Calculations on CaAlAsO (space group P6₃mc, No. 186) with r2SCAN yield a calculated direct band gap of 2.97 eV.
With r2SCAN+rVV10, we obtain for C₁₅H₁₉NO₄ (space group P-1, No. 2) a C 2p orbital occupancy per atom of 2.7, a barycentre of the filled part of the C 2p band referenced to the valence band edge Ev of -5.36 eV, a H 1s orbital occupancy per atom of 0.7, a barycentre of the filled part of the H 1s band referenced to the valence band edge Ev of -5.78 eV, an O 2p orbital occupancy per atom of 4.5 and a barycentre of the filled part of the O 2p band referenced to the valence band edge Ev of -4.72 eV.
With r2SCAN, we obtain for YNiB₄ (space group I4/mmm, No. 139) a mean on-site force constant Φii of Y of 140 N/m, a mean on-site force constant Φii of Ni of 229 N/m and a mean on-site force constant Φii of B of 284 N/m.
Calculations on Ag₆TaF₁₂ (space group R-3, No. 148) with r2SCAN yield a mean atomic volume of 15.9 Å^3/atom.
Calculations on YIn₂GaO₆ (space group P-6m2, No. 187) with r2SCAN yield an electron effective mass of 0.25 mₑ.
Calculations on sinnerite (Cu₆As₄S₉) with r2SCAN yield a mean Bader effective charge QB of Cu of 0.56 e, a mean Bader effective charge QB of As of 0.74 e and a mean Bader effective charge QB of S of -0.70 e.
Calculations on Sc₃ZrSn₂C₂ (space group P3m1, No. 156) with r2SCAN yield an average QTAIM atomic volume of Sc of 10.9 Å3, an average QTAIM atomic volume of Zr of 14.1 Å3, an average QTAIM atomic volume of Sn of 31.9 Å3 and an average QTAIM atomic volume of C of 17.4 Å3.
Calculations on Sr2AgMg (space group P4/mmm) (on the lattice of Sr2AgZn) with LDA (remark: doubtful) yield a mean Fermi speed of 4.438 10⁵ m/s.
Calculations on Sc₃GaO₆ (space group R-3, No. 148) (temperature: 300 K) with r2SCAN yield a cubic-to-harmonic force ratio in percent at classical thermal displacements of 14, a percentage contribution of four-phonon processes to the scattering of heat-carrying phonons of 3 and a 100 × κC/(κP + κC) of 6.
Calculations on Th₂OsI₂ (space group R-3m, No. 166) with r2SCAN+rVV10 yield a N(EF) including spin-orbit coupling of 0.24 per eV per atom.
Calculations on BeCd₃Se₂Te₂ (space group Fmm2, No. 42) with SG4 yield a hole eff. mass (directional harmonic avg.) of 0.226 mₑ, a Hill shear modulus of 18.63 GPa, an E_VRH of 49.80 GPa, a highest phonon frequency at q = 0 for the cell used in the calculation of 449.6 cm⁻¹, a formation energy referenced to the P-4m2 phases of Be₂SeTe and Cd₂SeTe of 14.82 meV atom⁻¹ and a VRH Poisson's ratio of 0.336.
Calculations on Cs₃Al₂P₃ (space group P2₁/m, No. 11) with r2SCAN+rVV10 yield a B/G of 1.63, a longitudinal wave velocity of 3.61 km s⁻¹, a vt of 2.10 km s⁻¹, a vm of 2.33 km s⁻¹, a Debye temperature (ΘD) of 225 K and a minimum lattice thermal conductivity of 0.46 W/m-K.